Task: estimate the HSE06 result for Mn₂OCl₂ [Fddd].
Answer: calculated least direct gap 3.95 eV

Q: What does HSE06 give for Cs2BaThSe4 [P2/m]?
A: The calculated least direct gap is 2.61 eV, the calculated band gap with spin-orbit coupling is 2.54 eV and the calculated least direct gap with spin-orbit coupling is 2.54 eV.

Task: estimate the HSE06 result for C₈H₁₆ [P2₁/c].
Answer: calculated least direct gap 7.90 eV and calculated band gap with spin-orbit coupling 7.84 eV

Q: What does GW (G₀W₀@r²SCAN) give for 9R-barium manganite?
A: The calculated least direct gap is 3.55 eV, the calculated band gap with spin-orbit coupling is 3.51 eV, the quasiparticle weight at valence top is 0.70 and the quasiparticle weight at conduction bottom is 0.71.

Q: What does HSE06 give for CaSnO₃ (calcium stannate) [R3̄]?
A: The calculated least direct gap is 5.13 eV.

Q: What does HSE06 give for CuFe₅P₆O₂₄ [R3]?
A: The calculated least direct gap is 2.14 eV.

Task: estimate the r²SCAN+rVV10 result for Sc₂SrSe₄ [P2/m].
Answer: calculated least direct gap 1.09 eV

Q: What does HSE06 give for MnVP2O7 [C2]?
A: The calculated least direct gap is 3.61 eV.

Task: estimate the HSE06 result for Cr₂Ra₂KF₁₁ [I4/mmm].
Answer: calculated least direct gap 5.93 eV and calculated band gap with spin-orbit coupling 5.85 eV

Q: What does HSE06 give for Ag2InAsSe4 [P1]?
A: The calculated least direct gap is 0.99 eV and the calculated band gap with spin-orbit coupling is 0.72 eV.

Task: estimate the HSE06 result for C₁₀H₁₀Cl₂N₂O₄ [P2₁/c].
Answer: calculated least direct gap 4.34 eV and calculated band gap with spin-orbit coupling 4.18 eV

Q: What does HSE06 give for RbMg4Sb2As [P4/mmm]?
A: The calculated least direct gap is 1.44 eV, the calculated band gap with spin-orbit coupling is 1.27 eV and the calculated least direct gap with spin-orbit coupling is 1.27 eV.

Task: estimate the r2SCAN result for BaBiCuF7 [P4/nmm].
Answer: calculated least direct gap 1.97 eV

Task: estimate the r2SCAN result for ZnO (zinc oxide) [P3m1].
Answer: calculated least direct gap 1.16 eV
Measurements on ZnO (P63mc) find a band gap of 3.2 eV (bulk).

Task: estimate the r²SCAN+rVV10 result for C₆H₆BNO₄ [P2₁/c].
Answer: calculated least direct gap 2.71 eV

Q: What does HSE06 give for Sr3Co2O5Cl2 [Imm2]?
A: The calculated least direct gap is 2.85 eV.